First-principles data

Task: estimate the r2SCAN shifted to the HSE06 gap result for B5H3O11Sr2 in C2.
Answer: n(0) 1.61, high-frequency dielectric constant 2.59, refractive index n (λ = 589 nm) 1.62, long-wavelength birefringence 0.044, 589 nm birefringence 0.045 and Abbe value 85

Q: What does r2SCAN+rVV10 give for I4In2KRb in P2/m?
A: The distance to the convex hull is 47 meV atom⁻¹, the energy of cohesion is 2.67 eV atom⁻¹, the ρ_calc is 4.09 g/cm^3 and the ΔEf with SOC is -1.049 eV atom⁻¹.

Task: estimate the r2SCAN result for GaMn2Zn in I4/mmm.
Answer: ΔHf -0.2 eV atom⁻¹

Task: estimate the r2SCAN result for Ca3In3Ni2 in C2/m.
Answer: L* 79, CIELAB a* (+ red, − green) 1, CIELAB yellow-blue coordinate b* 5 and chroma in the CIE L*a*b* colour space 5

Q: What does r2SCAN give for CuHf2N in Cmcm?
A: The average Bader volume of Hf is 14.0 Å^3, the average Bader volume of Cu is 17.9 Å^3 and the average Bader volume of N is 11.6 Å^3.

Q: What does r2SCAN+rVV10 and r2SCAN give for ordered InTe0.5Se0.5 in P-6m2?
A: The elastic modulus c11 is 63.0 GPa, the elastic modulus c12 is 21.4 GPa, the elastic modulus c13 is 11.8 GPa, the elastic modulus c33 is 30.1 GPa and the elastic modulus c44 is 9.9 GPa.

Q: What does r2SCAN give for orthorhombic LaO3Sc in Pnma?
A: The first moment of the normalized lanthanum partial phonon density of states is 128 cm-1, the first moment of the normalized scandium partial phonon density of states is 300 cm-1 and the first moment of the normalized oxygen partial phonon density of states is 376 cm-1.

Q: What does r2SCAN give for K2H2P2O6·2H2O in P21/c?
A: The nearest-neighbour H–O distance is 0.97 Å, the nearest-neighbour P–O distance is 1.50 Å and the nearest-neighbour K–O distance is 2.78 Å.

Q: What does r2SCAN give for AgAl5Co2Ni2 in P2/m?
A: The volume is 12 Å^3/atom.

Q: What does r2SCAN+SOC give for holes in BaCa2O3 in P-3m1?
A: The thermopower at 600 K for a doping level of 1e+18 cm⁻³ is 779 μV/K, the thermopower at 600 K for a doping level of 1e+19 cm⁻³ is 581 μV/K, the thermopower at 600 K for a doping level of 1e+20 cm⁻³ is 387 μV/K and the thermopower at 600 K for a doping level of 1e+21 cm⁻³ is 216 μV/K.

Task: estimate the PBEsol+DMFT result for D019 Co3W (-0.8% biaxial strain in the (10-10) plane).
Answer: calculated band gap 0.0 eV

Task: estimate the r2SCAN+rVV10 result for As4Ba3Sn in Pnma.
Answer: electron effective mass me* along the b direction 0.42 m0, a-axis electron effective mass 1.2 m0 and electron mass parallel to the c-axis 3.6 m0